DFT results

TiNbTaN3 (space group Cm) / PBEsol / unit-cell volume 123.2 Å³ / number of formula units Z 2
Hf2Cu2AlSiAs2 (space group P-4m2) / PET-OMat-S (machine-learned potential) / volume of the unit cell 130.5 Å³ / number of formula units Z 1
SiO2 (space group Cc) / HSE06 / unit cell volume 375.6 Å³ / number of formula units Z 8
monoclinic GeHfO3 (space group P21/m) / PBEsol / cell volume V 132.5 Å³ / number of formula units Z 2
B5NP2As2 (space group R3m) / PET-MAD-S 1.6 (machine-learned potential) / unit-cell volume (hexagonal axes) 340.7 Å³ / number of atoms in the cell 30
Ru3RhPt2 (space group P3m1) / MACE-MPA-0 (machine-learned potential) / volume of the unit cell 86.93 Å³ / number of formula units Z 1 / volume per atom 14.49 Å³
monoclinic YTh2C6 (yttrium thorium carbide) (space group C2/c) / r²SCAN / unit cell volume 547.6 Å³ / number of atoms in the cell 36
rhombohedral HgSnCO (space group R3m) / r²SCAN / unit cell volume (hexagonal axes) 199.9 Å³ / number of formula units Z 3 / volume per atom 16.66 Å³
tetragonal Ba2Ca2SbBiS (space group I4mm) / PBEsol / unit cell volume 485.3 Å³ / number of atoms in the cell 14
trigonal Ca2OsO6 (calcium osmium oxide) (space group P-3) / optB86b-vdW / volume of the conventional unit cell 104.8 Å³ / number of atoms in the cell 9
orthorhombic V2CoSi2 (vanadium cobalt silicide) (space group Immm) / PBEsol / unit cell volume (10 atoms) 122.8 Å³ / volume per atom 12.28 Å³
tetragonal CsMg4SbAs2 (space group P4/mmm) / LDA / unit cell volume 216.9 Å³ / number of atoms in the cell 8
Ge3C (space group P3m1) / PBEsol / unit cell volume (8 atoms) 136.7 Å³
FrLi3S2 (space group P-3m1) / r2SCAN+D4+SOC / volume of the unit cell 197.0 Å³ / number of formula units Z 1
tetragonal Hf2Ni2AlSb (hafnium nickel aluminum antimonide) (space group I-42d) / HISS / unit cell volume (Z = 4) 424.0 Å³
trigonal KY(SO4)2 (space group P-3m1) / HSE06 / cell volume V 202.4 Å³ / number of formula units Z 1 / volume per atom 16.87 Å³
wurtzite GaAs (space group P63mc) / PBE / conventional cell volume 95.94 Å³ / number of formula units Z 2
In2GaNSb2 (space group P-4m2) / PBEsol / unit-cell volume (Z = 2) 302.0 Å³
tetragonal Cd2TeS (space group P-4m2) / PET-OMAD-S (machine-learned potential) / unit cell volume 116.8 Å³ / number of formula units Z 1
YPt2 (space group Fd-3m) / CHGNet 0.3.0 (machine-learned potential) / cell volume V (24 atoms) 457.4 Å³ / volume per atom 19.06 Å³
orthorhombic Ti2NbCo4Ge4 (titanium niobium cobalt germanide) (space group Immm) / r²SCAN / volume of the conventional unit cell (Z = 2) 297.5 Å³ / volume per atom 13.52 Å³
hexagonal TaVN2 (tantalum vanadium nitride) (space group P-6m2) / LDA / cell volume V (Z = 1) 37.35 Å³ / volume per atom 9.339 Å³
NaBa3CaB3N6 (space group R-3m) / HSE06 / cell volume (hexagonal axes) 702.7 Å³ / number of atoms in the cell 42
rhombohedral Co4Pd8Ni3Pt intermetallic (space group R3m) / PBEsol / cell volume (hexagonal axes, 48 atoms) 622.6 Å³